Calculated properties

Task: estimate the optB86b-vdW result for CdCl2-type CoCl2 (R-3m).
Answer: cell volume V (hexagonal axes, Z = 3) 180.4 Å³

Q: What does DFT-r2SCAN give for monoclinic NbTiW4CN5 (Pm)?
A: The volume of the conventional unit cell (Z = 1) is 122.4 Å³ and the volume per atom is 10.20 Å³.

Q: What does r²SCAN+SOC give for rhombohedral Ta2W3Ti2 (R-3m)?
A: The cell volume (hexagonal axes) is 346.6 Å³ and the number of atoms in the cell is 21.

Q: What does DFT-HSE06 give for laurionite-type SrHOI?
A: The cell volume is 362.0 Å³, the number of atoms in the cell is 16 and the volume per atom is 22.63 Å³.

Q: What does r²SCAN+SOC give for orthorhombic NaCa3Bi2H (Immm)?
A: The cell volume V is 372.8 Å³ and the number of atoms in the cell is 14.

Q: What does MACE-MPA-0 (machine-learned potential) give for tetragonal Pb3O2Se (I4/mmm)?
A: The cell volume V is 272.7 Å³ and the number of atoms in the cell is 12.

Q: What does DFT-PBEsol give for kesterite Cu2CdGeS4?
A: The cell volume V is 310.6 Å³ and the number of atoms in the cell is 16.

Q: What does vdW-DF3-opt1 give for cubic Si3Sn (Pm-3m)?
A: The unit cell volume is 73.85 Å³ and the number of formula units Z is 1.

Q: What does DFT-r2SCAN give for Sm3Hg5 (Cmcm)?
A: The unit-cell volume is 817.3 Å³ and the number of atoms in the cell is 32.

Task: estimate the DFT-r2SCAN result for trigonal SrLaTe2 (P-3m1).
Answer: conventional cell volume 429.5 Å³ and number of formula units Z 3

Task: estimate the DFT-r2SCAN result for hexagonal LaRhHg (P-62m).
Answer: unit-cell volume 206.2 Å³ and number of atoms in the cell 9

Task: estimate the r²SCAN+D4 result for hexagonal Mg2Ga (P6_3/mmc).
Answer: cell volume 120.5 Å³ and number of formula units Z 2

Q: What does DFT-PBE give for orthorhombic RuCo2Si6 (Immm)?
A: The cell volume V (18 atoms) is 244.8 Å³.

Task: estimate the r²SCAN+rVV10 result for monoclinic BiSnF5 (C2/m).
Answer: cell volume (Z = 8) 906.1 Å³

Task: estimate the DFT-PBEsol result for orthorhombic V2Sn (Cmcm).
Answer: volume of the unit cell (12 atoms) 184.9 Å³

Q: What does DFT-PBEsol give for Pt2Cu5 (C2/c)?
A: The unit cell volume is 350.5 Å³ and the number of atoms in the cell is 28.

Task: estimate the DFT-r2SCAN result for cubic VFeSb.
Answer: unit-cell volume 201.4 Å³, number of formula units Z 4 and volume per atom 16.78 Å³

Task: estimate the DFT-PBE result for monoclinic Ga6P5As (Cm).
Answer: unit cell volume (Z = 2) 516.3 Å³

Task: estimate the DFT-r2SCAN result for rhombohedral LiBiO3 (R-3).
Answer: unit cell volume (hexagonal axes, 30 atoms) 370.7 Å³

Q: What does DFT-r2SCAN give for monoclinic SrN (C2/m)?
A: The volume of the conventional unit cell is 343.4 Å³ and the number of atoms in the cell is 16.

Q: What does DFT-PBE give for hexagonal Y2FeCo3 (P6_3/mmc)?
A: The cell volume (12 atoms) is 188.8 Å³.

Q: What does DFT-HSE06 give for tetragonal NbRu5Al4 (P4/mmm)?
A: The conventional cell volume is 137.0 Å³, the number of formula units Z is 1 and the volume per atom is 13.70 Å³.

Task: estimate the r²SCAN+rVV10 result for triclinic C28H28O2P2 (P-1).
Answer: unit cell volume (60 atoms) 554.4 Å³ and volume per atom 9.240 Å³

Task: estimate the DFT-HSE06 result for monoclinic MgPb3S4 (C2/m).
Answer: volume of the unit cell 391.5 Å³ and number of atoms in the cell 16